DFT results

| formula | space group | theory | remark | result |
|---|---|---|---|---|
| Mg2CdSe3 | Cc | r2SCAN and r2SCAN+rVV10 | signs depend on the cell's orientation | linear electrooptic coefficient r33 (electronic only) 1.84 pm/V; linear electrooptic coefficient r21 (electronic only) 1.28 pm/V; linear electrooptic coefficient r62 (electronic only) 1.28 pm/V; linear electrooptic coefficient r11 (electronic only) -1.26 pm/V; linear electrooptic coefficient r23 (electronic only) -0.91 pm/V; linear electrooptic coefficient r42 (electronic only) -0.91 pm/V |
| MgHg2CdS4 | I-42m | r2SCAN and r2SCAN+rVV10 | signs depend on the cell's orientation | linear electrooptic coefficient r41 (electronic only) -2.82 pm/V; linear electrooptic coefficient r63 (electronic only) -2.72 pm/V |
| In2TeO6 | P321 | r2SCAN | signs depend on the cell's orientation | linear electrooptic coefficient r41 (electronic only) 0.00 pm/V; linear electrooptic coefficient r11 (electronic only) 0.07 pm/V |
| Sr4SbPO | I4mm | r2SCAN and r2SCAN+rVV10 | signs depend on the cell's orientation | linear electrooptic coefficient r13 (electronic only) 0.37 pm/V; linear electrooptic coefficient r33 (electronic only) -0.54 pm/V; linear electrooptic coefficient r51 (electronic only) 0.38 pm/V |
| AgZn2InS4 | I-42m | r2SCAN | signs depend on the cell's orientation | linear electrooptic coefficient r41 (electronic only) 1.44 pm/V; linear electrooptic coefficient r63 (electronic only) 1.47 pm/V |
| Na2MgSiO4 | Pc | r2SCAN | signs depend on the cell's orientation | linear electrooptic coefficient r11 (electronic only) -0.24 pm/V; linear electrooptic coefficient r31 (electronic only) 0.05 pm/V; linear electrooptic coefficient r53 (electronic only) 0.04 pm/V; linear electrooptic coefficient r62 (electronic only) 0.06 pm/V; linear electrooptic coefficient r21 (electronic only) 0.06 pm/V; linear electrooptic coefficient r23 (electronic only) -0.14 pm/V |